Simulation summary

1. AuSc3 in Pnma: r²SCAN negative of the ratio of the real to the imaginary part of the permittivity at 633 nm 0.16, percentage of solar radiation absorbed by an opaque slab 47 %, T_lum (film thickness 10 nm) 31 %, hyperbolic window width 0.00 eV, average imaginary part of the interband relative permittivity (800–2500 nm) 30
2. Os2KO6 in Fd-3m: r²SCAN negative of the ratio of the real to the imaginary part of the permittivity at 633 nm 0.94, percentage of solar radiation absorbed by an opaque slab 55 %, T_lum (film thickness 10 nm) 74 %, average imaginary part of the interband relative permittivity (800–2500 nm) 22
3. SnInY4N in Cmcm: r²SCAN negative of the ratio of the real to the imaginary part of the permittivity at 633 nm 0.07, percentage of solar radiation absorbed by an opaque slab 52 %, T_lum (film thickness 10 nm) 38 %, hyperbolic window width 0.00 eV, average imaginary part of the interband relative permittivity (800–2500 nm) 24